Task: estimate the r2SCAN result for hexagonal W3OsC2 (tungsten osmium carbide) in P-6m2.
Answer: total spin moment 0.00 μB/formula unit

Task: estimate the r2SCAN result for tetragonal BeGa2SnAs4 (beryllium gallium tin arsenide) in I-4.
Answer: total spin moment 0.00 μB/formula unit

Task: estimate the r2SCAN result for monoclinic V2CrNi6 intermetallic in C2/m.
Answer: total spin moment 0.00 μB/formula unit

Task: estimate the PBEsol result for cubic KLaHfFeO6 in F-43m (remark: another spin order may be lower).
Answer: total spin moment 2.0 μB/formula unit

Q: What does r2SCAN give for CaNbO3(OH) in Cm?
A: The total spin moment is 0.00 μB/formula unit.

Q: What does r2SCAN give for La6Rh3Pd in P21/m?
A: The total spin moment is 0.00 μB/formula unit.

Task: estimate the LAK result for tetragonal Fe5B2P in I4/mcm.
Answer: total spin moment 11.46 μB/formula unit

Q: What does HSE06+D3 give for monoclinic Cu2ZnGeSe2S2 in C2?
A: The total spin moment is 0.00 μB/formula unit.

Task: estimate the r2SCAN+rVV10 result for monoclinic Mn2CrSe6 (manganese chromium selenide) in C2/m.
Answer: total spin moment 8.24 μB/formula unit

Q: What does r2SCAN give for monoclinic Na2GaAlSi2O8 in P21?
A: The total spin moment is 0.00 μB/formula unit.

Q: What does PBE+U give for rhombohedral Co3AsO7 in R3m?
A: The total spin moment is 0.00 μB/formula unit.

Task: estimate the r2SCAN+rVV10 result for orthorhombic Li2CuTaTe4 (lithium copper tantalum telluride) in P222.
Answer: total spin moment 0.00 μB/formula unit

Q: What does r2SCAN+rVV10 give for monoclinic WO3 (tungsten trioxide) in P21/c?
A: The total spin moment is 0.00 μB/formula unit.

Q: What does PBEsol give for tetragonal Ce2CuO4 (cerium copper oxide) in I4/mmm (remark: another spin order may be lower)?
A: The total spin moment is 1.35 μB/formula unit.

Task: estimate the r2SCAN result for Mn2ZrS4 in P4122.
Answer: total spin moment 0.00 μB/formula unit

Task: estimate the r2SCAN result for MnNi2Sb in P63/mmc (remark: another spin order may be lower).
Answer: total spin moment 4.38 μB/formula unit

Q: What does r2SCAN+U give for orthorhombic Cr2GeO5 in Pmmn (remark: the magnetic order is undecided)?
A: The total spin moment is 0.00 μB/formula unit.

Q: What does PBE give for cubic CeSn3 intermetallic in Pm-3m (remark: in its own antiferromagnetic order)?
A: The total spin moment is 0.00 μB/formula unit.

Q: What does r2SCAN+rVV10 give for monoclinic Ca2Ti2SnO8 (calcium titanium tin oxide) in C2/m?
A: The total spin moment is 0.00 μB/formula unit.

Q: What does r2SCAN give for Zr3Mo2Co2Si2 in P21/m?
A: The total spin moment is 0.00 μB/formula unit.

Task: estimate the r2SCAN result for tetragonal HfCo4As2 (hafnium cobalt arsenide) in P42/mnm (remark: other calculations of this phase find no net moment).
Answer: total spin moment 5.92 μB/formula unit

Task: estimate the r2SCAN+U result for MgV4O9 in P4/n.
Answer: total spin moment 0.00 μB/formula unit

Task: estimate the r2SCAN+rVV10 result for rhombohedral Y3ScO6 (yttrium scandium oxide) in R3.
Answer: total spin moment 0.00 μB/formula unit

Task: estimate the r2SCAN result for cubic KY3F10 (potassium yttrium fluoride) in Fm-3m.
Answer: total spin moment 0.00 μB/formula unit